compound & symmetry & method & remark & result & lab value \\
\hline
cubic Hg3Te2Cl2 & I213 & r2SCAN+rVV10 & - & S_vib(50 K) 98.7 J/(mol K); S_vib(100 K) 186.9 J/(mol K); S_vib(200 K) 296.8 J/(mol K); S_vib(298 K) 364.7 J/(mol K); S_vib(600 K) 485.1 J/(mol K); S_vib(1000 K) 574.0 J/(mol K) & - \\
monoclinic Ga2GeBr8 & C2/m & r2SCAN+rVV10, harmonic, at constant volume & - & r²SCAN-calculated harmonic lattice heat capacity C_v at 298 K 264 J/(mol K) & - \\
tetragonal PdCuAsO & P4/nmm & PBEsol+DMFT & - & electronic specific heat coefficient C_el/T 10.980 mJ/(mol K²) & - \\
Li3CuU2S6 & P-1 & DFT-r2SCAN & - & distance to the convex hull 43 meV atom⁻¹; cohesive energy 4.61 eV atom⁻¹; DOS at E_F 0.18 per eV per atom; unrenormalised electronic heat capacity coefficient 4.9 mJ/(mol K²); mass per unit volume 5.08 g/cm³; energy of formation including the spin-orbit interaction -1.506 eV atom⁻¹ & - \\
cubic ZrNiAuIn & F-43m & DFT-r2SCAN & - & distance to the convex hull 102 meV atom⁻¹; cohesive energy 4.46 eV atom⁻¹; DOS at E_F 0.48 per eV per atom; unrenormalised electronic heat capacity coefficient 4.52 mJ/(mol K²); mass per unit volume 10.94 g/cm³; energy of formation including the spin-orbit interaction -0.437 eV atom⁻¹ & - \\
tetragonal Sc2VPt9 & P4/mmm & DFT-r2SCAN & - & distance to the convex hull 0.0 meV atom⁻¹; cohesive energy 6.24 eV atom⁻¹; DOS at E_F 0.65 per eV per atom; unrenormalised electronic heat capacity coefficient 18.4 mJ/(mol K²); mass per unit volume 17.03 g/cm³; energy of formation including the spin-orbit interaction -0.898 eV atom⁻¹ & - \\
tetragonal CaPd6Au2 & P42/mnm & DFT-r2SCAN & - & distance to the convex hull 15 meV atom⁻¹; cohesive energy 4.03 eV atom⁻¹; DOS at E_F 0.77 per eV per atom; unrenormalised electronic heat capacity coefficient 16.20 mJ/(mol K²); mass per unit volume 12.07 g/cm³; energy of formation including the spin-orbit interaction -0.307 eV atom⁻¹ & - \\
tetragonal W3Mo & P4/mmm & PET-OMAD-S (machine-learned potential) & - & lowest q = 0 optical phonon frequency ν_opt (minus sign if imaginary) 132.8 cm^-1; coefficient of linear expansion at 300 K averaged over the three principal axes 5.260 ppm/K; CTE perpendicular to c at 300 K 5.159 ppm/K; α_c at 300 K 5.463 ppm/K; mean Gruneisen parameter ⟨γ⟩ (300 K) 1.800; Cp (300 K) 95.36 J/(mol K) & - \\
NiSn with Cu substituted for 4 of the 10 Ni atoms and In for 5 of the 10 Sn atoms & - & DFT-r2SCAN & it fails the test of stability & reaction volume change ΔV/V_0 (elements → compound) -6.58 %; ΔH_f -0.1193 eV/atom; signed distance to the convex hull of competing phases (negative if stable) 0.0611 eV/atom & - \\
cubic zinc rhodate (ZnRh2O4) & Fd-3m & first-order quasi-harmonic phonons in HSE06 (with r2SCAN's k-mesh correction) & - & coefficient of linear thermal expansion α_L at 300 K, averaged over directions (HSE06 hybrid functional) 4.9 ppm/K; average linear CTE (300–1000 K, HSE06) 6.3 ppm/K; Grüneisen γ (300 K, HSE06) 1.08; (∂P/∂T)_V at 300 K (HSE06) 2.96 MPa/K; K_R (300 K, HSE06) 199.1 GPa; heat capacity at constant pressure at 300 K by HSE06 127.4 J/(mol K) & - \\
rhombohedral V5Co8 & R-3m & PBEsol+DMFT & - & electronic specific heat coefficient C_el/T 62.91 mJ/(mol K²) & - \\
face-centered cubic platinum (Pt) & - & r2SCAN, harmonic & - & lattice vibrational entropy (r2SCAN, T = 298 K) 41.5 J/(mol K); largest imaginary phonon frequency (r2SCAN, given as negative, 0 if none) 0 cm^-1; r²SCAN mean phonon frequency 117 cm^-1; phonon zero-point energy computed with the r2SCAN functional 21.7 meV atom⁻¹; maximum phonon energy ħω_max (r²SCAN) 192 cm^-1; lowest cell-doubling phonon frequency (r2SCAN, negative if imaginary) 93 cm^-1 & standard entropy = 9.95 cal/(mol K) (Ag type (fcc), 298 K) \\